When chalcopyrite copper indium telluride is calculated with Meep, on r2SCAN+rVV10 with the gap of HSE06, the extinction ratio of the wire grid at 248 nm is 41.4 dB and the wire-grid polarizer transmittance at 248 nm is 40 %.

When Mg3Sb2 (α, P-3m1) is measured, the band gap is 0.82 eV (298 K). We ran r²SCAN on monoclinic magnesium antimonide (Mg3Sb2) (space group P2/m, #10) and found that its computed energy gap is 0.79 eV.